Calculations on rock salt scandium nitride with a fit to the RPA's screening (on r²SCAN's bands) yield a screening parameter μ of 1.47 Å⁻¹. Calculations on InSbTe3 (R3m) with a fit to the RPA's screening (on r²SCAN's bands) yield a screening parameter μ of 1.16 Å⁻¹.